Computed values

Within Stillinger-Weber (force field), tetragonal ordered CdS₀.₄Te₀.₆ (I4̄m2) is found to have a lowest optical phonon at the zone centre (negative if imaginary) of 46.08 cm⁻¹.
monoclinic Sr₂CoScO₆ (C2/m) was studied in r²SCAN+U, where its log moment slope with log volume equals 0.44 and its hydrostatic bulk modulus equals 161 GPa.
Within vdW-DF3-opt1, rhombohedral CsBiTe₂ (R3m) is found to have a volume of 39.9 Å³/atom.
the (101̄0) hexagonal Sc₃Ru₃BP₂ surface (P6̄2m) (22.6-Å-thick slab) was studied in r²SCAN+SOC, where its density of states within about 0.2 eV of the Fermi level equals 0.321 states/eV per atom.
Within HSEsol, orthorhombic K₂NaInAs₂ (Ibam) is found to have a computed band gap of 1.35 eV.
rhombohedral Zr₂Co₃Zn (R3̄m) was studied in DFT-r2SCAN, where its width of hyperbolic range equals 0.00 eV and its mean interband ε2 from 800 to 2500 nm equals 44.
tetragonal ordered Zr₀.₇₅Ti₀.₂₅O₂ (I4̄2m) was studied in DFT-r2SCAN (remark: signs depend on the cell's orientation), where its Pockels coefficient (r41) equals -2.03 pm/V and its Pockels coefficient (r63) equals 0.15 pm/V.
Within r²SCAN+rVV10, KCuPuTe3 (Cmcm) is found to have a field gradient Vzz (K) of 0.29 ×10²¹ V/m², a field gradient's asymmetry (K) of 0.26, a quadrupole coupling size (K) of 0.429 MHz, a highest NQR line (K) of 0.217 MHz, a field gradient Vzz (Cu) of -0.11 ×10²¹ V/m² and a field gradient's asymmetry (Cu) of 0.06.
tetragonal Mg₅AuGa₄ (P4/mmm) was studied in DFT-r2SCAN, where its plasma frequency equals 8.86 eV, its rms Fermi velocity equals 13.3 ×10⁵ m/s, its resistivity times mean free path equals 8.76 ×10⁻¹⁶ Ω m², its lowest plasma frequency equals 8.40 eV, its highest plasma frequency equals 9.08 eV and its resistivity times mean free path along best axis equals 8.37 ×10⁻¹⁶ Ω m².
Within DFT-r2SCAN, Eu5O4(SeO3)2Cl3 (C2/m) is found to have a formation energy of -2.42 eV/atom.
rhombohedral Tb₃YS₆ (R3̄) was studied in DFT-HSE06 (remark: 4f levels left out), where its computed least direct gap equals 3.58 eV.
Within DFT-r2SCAN, a neutral Pd-site vacancy in tetragonal Cr₃PdN (P4̄m2) (Pd-rich limit) is found to have a change of net moment of 0.2 μB.